Calculated properties

Crystal  Space group  Method  Sommerfeld constant [mJ/(mol K²)]
VTi2Si2Ge  Cmmm, No. 65  PBEsol+DMFT  10.026
NiCaCN  P4/nmm, No. 129  PBEsol+DMFT  2.616